Compound  Space group  Case  Functional  Remark  Result
BaGeS2  P21/c  600 K  r²SCAN+rVV10  -  median phonon mean free path for heat conduction 2.5 nm; median vg of heat-carrying phonons 1.5 km s⁻¹; median τph (heat carriers) 1.7 ps
Bi2AgFr5  R-3m  -  r²SCAN+rVV10  -  Bader volume averaged over Fr sites 46.8 Å^3; Bader volume averaged over Ag sites 34.7 Å^3; Bader volume averaged over Bi sites 61.5 Å^3
ZnZrSc2C  P4/mmm  -  r2SCAN  -  ρλ figure of merit along the worst transport axis 37.9 ×10⁻¹⁶ Ω m²
RhPSe  Pmn21  -  r2SCAN  -  electron DOS mass mde 0.83 mₑ; effective density of states in the conduction band at room temperature 1.9e+19 per cm³; gap to the next-higher conduction band 0.00 eV; hole effective mass mp* 0.37 mₑ; m*_DOS,h 0.59 mₑ; hole effective density of states (Nv) at room temperature 1.1e+19 per cm³
Al3CuIr2Zr2Hf  Amm2  -  r2SCAN  -  atomic volume 17 A^3/atom
Zr2Hf3Sc  P-62m  -  r2SCAN  -  interband imaginary permittivity ε″ at 0.5 eV 41; interband imaginary permittivity ε″ at 0.75 eV 48; interband imaginary permittivity ε″ at 1 eV 44; interband imaginary permittivity ε″ at 1.25 eV 32; interband imaginary permittivity ε″ at 1.5 eV 25; interband imaginary permittivity ε″ at 2 eV 24
Mn3YBa2O7  Pmmm  -  r2SCAN  -  fraction of the positive contribution to thermal expansion canceled by modes with negative Grüneisen parameters at room temperature (r2SCAN) 0.00 %; mean linear thermal expansion coefficient at room temperature within the full quasi-harmonic approximation (r2SCAN) 13.3 ppm/°C; E·⟨αL⟩² (⟨αL⟩ from r2SCAN at room temperature) 28.5 J/(m³ K²)
Zn2CdO3  Cc  300 K  r2SCAN  -  ω at 50% κph accumulation (100 nm grains) 68 cm-1; ω at 90% κph accumulation (100 nm grains) 175 cm-1
Zr4ZnC2Bi  P-6m2  -  PBEsol  -  ΔHf -0.7 eV atom⁻¹
Rh4CoLa2P3  P-4m2  -  r2SCAN  -  Co local moment 2.08 μB
Au4Zn3Al  R-3m  -  r²SCAN, from the Fermi surface  -  average Drude plasma frequency 8.97 eV
CrBeNd3S7  P63  300 K  r2SCAN  -  frequency below which phonons contribute 50% of κL 39 cm-1; frequency below which phonons contribute 90% of κL 153 cm-1
InI  Cmcm  -  HSE06 + spin-orbit coupling  -  S_undoped(900 K) with DOS scattering -285 uV/K
Ag2BaGeSeS3  P1  -  r²SCAN+rVV10  -  elastic modulus c24 -5.5 GPa; elastic modulus c25 5.5 GPa; elastic modulus c26 -8.3 GPa; elastic modulus c34 -7.1 GPa; elastic modulus c35 9.0 GPa; elastic modulus c36 -3.5 GPa
cobalt diphosphide  P21/c  -  r²SCAN + spin-orbit coupling  The undoped crystal's own electrons and holes change the coefficient by 10 μV/K or more up to 10¹⁹ per cm³ at 600 K and up to 10²⁰ at 900 K, and the second set's often at heavier doping and lower temperature too. Those values hang on the gap, and on giving electrons and holes the same relaxation time. r2SCAN usually makes a gap too narrow. HSE06 gives these bands a gap of 0.77 eV  intrinsic thermopower along the most conductive direction at room temperature 287 uV/K; intrinsic thermopower along the most conductive direction at 600 K 49 uV/K; intrinsic thermopower along the most conductive direction at 900 K -48 uV/K; Seebeck coefficient S of the undoped material at room temperature along the axis of second-highest conductivity -71 uV/K; Seebeck coefficient S of the undoped material at 600 K along the axis of second-highest conductivity 96 uV/K; Seebeck coefficient S of the undoped material at 900 K along the axis of second-highest conductivity 128 uV/K
ZnCdTl2F6  P4/mmm  -  SevenNet-0 (machine-learned potential)  -  lowest q = 0 optical phonon frequency ν_opt (minus sign if imaginary) 17.98 cm-1
NiTaS5  Cmcm  300 K  r²SCAN+rVV10  -  ω at 50% κph accumulation (100 nm grains) 82 cm-1; ω at 90% κph accumulation (100 nm grains) 189 cm-1
Y4GeSi3  Pmm2  -  r2SCAN  metallic, and in good metals electrons carry most of the heat  Pugh's ratio B/G 1.34; longitudinal sound velocity 6.13 km s⁻¹; S-wave velocity VS 3.75 km s⁻¹; Debye sound velocity vD 4.14 km s⁻¹; θ_Debye 440 K; lower limit of lattice thermal conductivity 0.97 W/m-K
AlGaSb2  Pca21  -  PET-OMat-S (machine-learned potential)  -  lowest q = 0 optical phonon frequency ν_opt (minus sign if imaginary) 52.65 cm-1
CsPrSe2O8  P-3  -  r²SCAN shifted to the HSE06 gap  -  zero-frequency electronic refractive index 1.61; ε∞ 2.59; n(589 nm) 1.63; birefringence Δn at long wavelengths 0.029; birefringence at 589 nm 0.030; Abbe number (νd) 53
(0 0 1)-oriented Ta5Ge3 surface  I4/mcm  TaGe2-terminated, with 2 Ta beneath and, on the other side, terminated by 2 Ta, with Ge beneath  r2SCAN  -  averaged surface energy E_surf 2.62 J/m2; half the trace of the mean surface stress tensor (tensile positive) 2.3 N/m
VUBa2O6  R-3m  -  HSE06  -  calculated band gap Eg 2.3 eV
CaMgAuIn  C2/m  -  r2SCAN  -  real relative permittivity (n² − k²) at 633 nm -3.1; Im(ε) at 633 nm 20
C18H12N2O4  P-1  -  r²SCAN+rVV10  -  Vzz(N) -8.79 ×10²¹ V/m²; η of the EFG at N 0.12; absolute value of eQV_zz/h at the nitrogen nucleus 4.35 MHz; highest-frequency N NQR line 3.39 MHz
FeCo6Ni  Amm2  -  r2SCAN  -  Fermi-level density of states 0.79 per eV per atom
Ti0.7Nb0.3O2.15 glass  -  -  r²SCAN+rVV10  a learned potential made the glass  dens. 4.046 g cm⁻³; Young's modulus E 99.868 GPa; average coordination number of the cations 5.548; average bond length 1.943 Å; ΔEf -3.129 eV atom⁻¹
AlPdMg2Ba  P4/mmm  -  r2SCAN  -  highest-frequency Al NQR line 5.66 MHz
GaIn3Pt2Ca2  Cm  -  r2SCAN  -  energy width ΔE of the hyperbolic window 0.00 eV; average interband ε₂ between 800 and 2500 nm 25
Y2PdAg3  Pmm2  -  r2SCAN  -  unscreened free-electron (Drude) plasma energy 4.77 eV; smallest principal value of unscreened ħω_p 3.71 eV; lowest bulk plasmon energy 10.43 eV; −ε1/ε2 at 633 nm 1.0; absorptance averaged over the solar spectrum in the opaque limit 34 %; visible light transmittance of a 10 nm film 43 %
Bi4Mg5Ba  P-3m1  300 K  r²SCAN+rVV10  -  a-axis κph within one 100 nm crystallite 0.97 W/m-K; lattice thermal conductivity along the b axis within a single 100 nm grain 0.97 W/m-K; intragrain lattice thermal conductivity along c for a grain size of 100 nm 0.81 W/m-K
amorphous La73Hf27 oxynitride with 6% N  -  -  r²SCAN+rVV10  a learned potential made the glass  Cahill-Pohl lower limit to the thermal conductivity at room temperature 0.73 W/m-K; Cahill–Pohl κ_min(T → ∞) 0.79 W/m-K; longitudinal elastic wave speed 4.49 km s⁻¹; shear wave velocity 2.25 km s⁻¹
NiCa2B10  Pbam  -  r2SCAN  -  interband imaginary permittivity ε″ at 3 eV 8.8; interband imaginary permittivity ε″ at 5 eV 5.5